First-principles data

1. BaLa2Ta2N6 in I4/mmm, at T = 600 K: r²SCAN v_median of heat carriers along the axis of smallest κ 1.8 km/s, median τ of heat-carrying phonons along the direction of lowest κ 6.9 ps
2. ordered Hf0.5Ti0.5S2 in C2/m, at T = 300 K: r2SCAN+rVV10 median group speed of heat-carrying modes in the direction of best heat conduction 2.8 km/s, median τ of heat-carrying phonons along the κ_max direction 9.6 ps